chalcopyrite beryllium silicon nitride in I-42d, no. 122, O_N, at the allowed chemical potentials that minimize its formation energy by r2SCAN with HSE06 band edges => ΔEf(q = +1) with the Fermi energy at the VBM -2.32 eV, ΔEf(q = 0) with the Fermi energy at the VBM 2.48 eV
tetragonal mercury beryllium selenide (Hg4BeSe5) in I-4, no. 82, Li_Be, at the allowed chemical potentials that minimize its formation energy by r2SCAN+rVV10 with HSE06 band edges => ΔEf(q = +1) with the Fermi energy at the VBM 0.90 eV, ΔEf(q = 0) with the Fermi energy at the VBM 0.82 eV, ΔEf(q = -1) with the Fermi energy at the VBM 0.83 eV
monoclinic ordered GeTe0.5Se0.5 in Pm, no. 6, Te_Se, at the allowed chemical potentials that minimize its formation energy by r2SCAN+rVV10 with HSE06 band edges (remark: Its formation energy is below zero at every Fermi level, so either the crystal takes up this defect in bulk, or a competing phase that would limit it isn't listed) => ΔEf(q = 0) with the Fermi energy at the VBM -0.13 eV
monoclinic strontium calcium oxide (SrCa5O6) in C2/m, no. 12, Cl_O, 8j site at (0.24, 0.33, 0.75), most favorable growth conditions for the defect by r2SCAN with HSE06 band edges (remark: further charges may be stable) => ΔEf(q = +1) with the Fermi energy at the VBM -2.01 eV, ΔEf(q = 0) with the Fermi energy at the VBM 3.15 eV